1. ordered Mg0.5Hg0.5Se (space group P-4m2, No. 115), Hg self-interstitial (Hg_i), in the growth limit that most favours this defect: r2SCAN+rVV10 with HSE06 band edges (remark: further charges may be stable) defect formation energy ΔH_D,q (q = +2, E_F = E_V) -0.64 eV, defect formation energy ΔH_D,q (q = +1, E_F = E_V) 0.83 eV, defect formation energy ΔH_D,q (q = 0, E_F = E_V) 2.31 eV
2. WMoSe3S (space group P3m1, No. 156): r2SCAN+rVV10 elastic stiffness constant C11 207 GPa, elastic stiffness constant C12 47.6 GPa, elastic stiffness constant C13 11.0 GPa, elastic stiffness constant C33 48.9 GPa, elastic stiffness constant C44 15.9 GPa, elastic stiffness constant C14 0.0 GPa